In3La9N2 (P-3m1, #164); r2SCAN meta-GGA; log moment slope with log volume 3.50; hydrostatic bulk modulus 49.1 GPa
CCo3Ta3 (Fd-3m, #227); r2SCAN meta-GGA; log moment slope with log volume 2.44; hydrostatic bulk modulus 209 GPa
CrFeGe2 (P21); r2SCAN meta-GGA; log moment slope with log volume 0.73; hydrostatic bulk modulus 148 GPa
AlBa12Zn6 (Im-3, #204); r2SCAN meta-GGA; log moment slope with log volume 1.01; hydrostatic bulk modulus 14.0 GPa
AlAuV (P4/nmm, #129); r2SCAN meta-GGA; log moment slope with log volume 7.57; hydrostatic bulk modulus 118 GPa
FeRuIrSi (F-43m); r2SCAN meta-GGA; log moment slope with log volume 0.29; hydrostatic bulk modulus 268 GPa
CaNi7O12 (Im-3, #204); r2SCAN+U; log moment slope with log volume 1.89; hydrostatic bulk modulus 196 GPa
MnV2S6 (C2/m); r2SCAN+rVV10; log moment slope with log volume 0.33; hydrostatic bulk modulus 34.7 GPa